r2SCAN+rVV10 run on HfB12 (110) (Fm-3m) deposited on Cu2O (110) (Pn-3m) (remark: this method failed a lab check: work of separation) finished: work of separation (WoS) = 2.86 J m⁻²